DFT results

| Crystal | Space group | Method | Result |
|---|---|---|---|
| thortveitite (Sc$_{2}$Si$_{2}$O$_{7}$) | - | rigid-ion Morse (force field) | unit cell volume 256.4 Å³; number of formula units Z 2 |
| tetragonal LaCrCl$_{2}$F$_{4}$ | I4/mmm | DFT (PBEsol) | unit cell volume (Z = 2) 358.7 Å³ |
| orthorhombic SrO$_{4}$Cl$_{2}$ | Ccce | r2SCAN+D3(BJ) | unit cell volume 437.0 Å³; number of atoms in the cell 28; volume per atom 15.61 Å³ |
| monoclinic Sc$_{4}$InN$_{5}$ | C2/m | MACE-MPA-0 (machine-learned potential) | unit cell volume 234.5 Å³; number of formula units Z 2; volume per atom 11.73 Å³ |